[HSE] AgZn2 in P-3m1: volume of the unit cell (3 atoms) = 47.69 Å³, volume per atom = 15.90 Å³
[r²SCAN] Sr2SiO4 in I4/mmm: volume of the unit cell (Z = 2) = 168.7 Å³